compound & symmetry & functional & result \\
\hline
calcium nickel phosphide Ca2Ni3P4 & P-4m2, No. 115 & LDA & cell volume 131.7 Å³; number of atoms in the cell 9 \\
aluminum indium arsenide AlIn2As3 & P6_322, No. 182 & PBEsol & cell volume (12 atoms) 256.9 Å³; volume per atom 21.41 Å³ \\
calcium lanthanum bismuth oxide Ca2LaBiO6 & R-3, No. 148 & HSE06 & cell volume (hexagonal axes, 30 atoms) 458.3 Å³; volume per atom 15.28 Å³ \\
Cr-Re compound Cr3Re4 & I4/mmm, No. 139 & MACE-MPA-0 (machine-learned potential) & cell volume 189.7 Å³; number of formula units Z 2; volume per atom 13.55 Å³ \\
In3Al2AsSb4 & R3m, No. 160 & optB88-vdW & cell volume (hexagonal axes, 30 atoms) 968.3 Å³; volume per atom 32.28 Å³ \\
Ru-Ni-Cd compound RuNi2Cd & Fm-3m, No. 225 & SevenNet-l3i5 (machine-learned potential) & cell volume (Z = 4) 221.0 Å³; volume per atom 13.81 Å³ \\
Ba4Mg4AsP3O2 & Amm2, No. 38 & GAM & cell volume (28 atoms) 666.8 Å³; volume per atom 23.81 Å³ \\
indium scandium oxide InSc3O6 & Pm, No. 6 & PBE & cell volume 127.8 Å³; number of atoms in the cell 10 \\
magnesium iron fluoride MgFeF4 & P-1, No. 2 & r2SCAN+U & cell volume (Z = 2) 138.6 Å³; volume per atom 11.55 Å³ \\
zirconium(II) iodide (ZrI2) & R3m, No. 160 & vdW-DF3-opt2 & cell volume (hexagonal axes, 9 atoms) 272.1 Å³ \\
yttrium trichloride (YCl3) & C2/m, No. 12 & vdW-DF3-opt2 & cell volume 472.8 Å³; number of formula units Z 4 \\
C2H6IP & Pbca, No. 61 & HSE06+D3 & cell volume 1127 Å³; number of formula units Z 8 \\